DFT results

ZnV2O4 (space group Fd-3m), temperature: 300; Boltzmann equation in PET-OMat, on a structure that the potential relaxed and DFT didn't; fractional contribution of the wave-like channel to κ_ph at T = 300 K from the BTE using a machine-learning potential (MLP): 4.25 %; fraction of the scattering of heat-carrying phonons arising from four-phonon (4ph) processes at 300 K in a Boltzmann transport calculation with a machine learning interatomic potential (MLIP): 4.3 %; cutoff MFP giving half of the total lattice thermal conductivity at 300 K by the BTE with a machine-learned force field: 67.2 nm; κ_lat (a axis, 300 K, MLIP-BTE): 17.39 W/(m K); lattice thermal conductivity along the b axis at 300 K from the Boltzmann transport equation with a machine-learning potential: 17.39 W/(m K); c-axis lattice thermal conductivity at 300 K from the Boltzmann transport equation with a machine-learned potential: 17.39 W/(m K)
La4Se2O7 (space group P-1), temperature: 300; Boltzmann equation in PET-MAD, on a structure that the potential relaxed and DFT didn't; fractional contribution of the wave-like channel to κ_ph at T = 300 K from the BTE using a machine-learning potential (MLP): 35.99 %; fraction of the scattering of heat-carrying phonons arising from four-phonon (4ph) processes at 300 K in a Boltzmann transport calculation with a machine learning interatomic potential (MLIP): 20.3 %; cutoff MFP giving half of the total lattice thermal conductivity at 300 K by the BTE with a machine-learned force field: 8.0 nm; κ_lat (a axis, 300 K, MLIP-BTE): 1.41 W/(m K); lattice thermal conductivity along the b axis at 300 K from the Boltzmann transport equation with a machine-learning potential: 1.44 W/(m K); c-axis lattice thermal conductivity at 300 K from the Boltzmann transport equation with a machine-learned potential: 0.83 W/(m K)
Cu2ZnGeSe4 (space group Pmn2_1), temperature: 300; Boltzmann equation in PET-MAD, on a structure that the potential relaxed and DFT didn't; fractional contribution of the wave-like channel to κ_ph at T = 300 K from the BTE using a machine-learning potential (MLP): 3.00 %; fraction of the scattering of heat-carrying phonons arising from four-phonon (4ph) processes at 300 K in a Boltzmann transport calculation with a machine learning interatomic potential (MLIP): 12.0 %; cutoff MFP giving half of the total lattice thermal conductivity at 300 K by the BTE with a machine-learned force field: 121.1 nm; κ_lat (a axis, 300 K, MLIP-BTE): 5.06 W/(m K); lattice thermal conductivity along the b axis at 300 K from the Boltzmann transport equation with a machine-learning potential: 4.76 W/(m K); c-axis lattice thermal conductivity at 300 K from the Boltzmann transport equation with a machine-learned potential: 5.18 W/(m K); vs lab value: Cu2ZnGeSe4 (phase not stated): thermal conductivity = 3.21 W/(m K) (300 K)
Na7BiMg2HgTeO12 (space group P2), temperature: 300; Boltzmann equation in PET-MAD, on a structure that the potential relaxed and DFT didn't; fractional contribution of the wave-like channel to κ_ph at T = 300 K from the BTE using a machine-learning potential (MLP): 23.72 %; fraction of the scattering of heat-carrying phonons arising from four-phonon (4ph) processes at 300 K in a Boltzmann transport calculation with a machine learning interatomic potential (MLIP): 10.7 %; cutoff MFP giving half of the total lattice thermal conductivity at 300 K by the BTE with a machine-learned force field: 12.9 nm; κ_lat (a axis, 300 K, MLIP-BTE): 2.30 W/(m K); lattice thermal conductivity along the b axis at 300 K from the Boltzmann transport equation with a machine-learning potential: 1.56 W/(m K); c-axis lattice thermal conductivity at 300 K from the Boltzmann transport equation with a machine-learned potential: 1.70 W/(m K)